crystal  space group  theory  theoretical specific capacity for lithium insertion [mAh/g]
NaV2O4  C2/c  derived from the filling of voids (a learned potential's choice of filling)  137